DFT results

compound	space group	theory	result
tetragonal La-Mg-Ag compound LaMg4Ag2	P42/mnm	r²SCAN	volume of the conventional unit cell 320.2 Å³; number of atoms in the cell 14
LaNiF7	P312	r²SCAN+U	conventional cell volume 146.9 Å³; number of atoms in the cell 9; volume per atom 16.32 Å³
Nb2SiTe2	I4/mmm	r²SCAN+rVV10	unit cell volume (10 atoms) 210.5 Å³; volume per atom 21.05 Å³
YZnPS	R-3m	r²SCAN+D3(BJ)	cell volume (hexagonal axes) 519.4 Å³; number of atoms in the cell 24